Simulation summary

Within r2SCAN meta-GGA, ordered BaAu2Sn1.5Ge0.5 (P-4m2, tetragonal) is found to have a reflectance (450 nm) of 47 %, a reflectance (550 nm) of 53 %, a reflectance (633 nm) of 56 % and a reflectance (650 nm) of 56 %.
YSc2MgGa4 (R-3m, rhombohedral) was studied in r2SCAN meta-GGA, where its reflectance (450 nm) equals 58 %, its reflectance (550 nm) equals 59 %, its reflectance (633 nm) equals 60 % and its reflectance (650 nm) equals 60 %.
SrCu3Sn2 (C2/m, monoclinic) was studied in r2SCAN meta-GGA, where its reflectance (450 nm) equals 48 %, its reflectance (550 nm) equals 47 %, its reflectance (633 nm) equals 49 % and its reflectance (650 nm) equals 50 %.
Within r2SCAN meta-GGA, Ca2YSn9 (P4/mmm, tetragonal) is found to have a reflectance (450 nm) of 75 %, a reflectance (550 nm) of 81 %, a reflectance (633 nm) of 81 % and a reflectance (650 nm) of 81 %.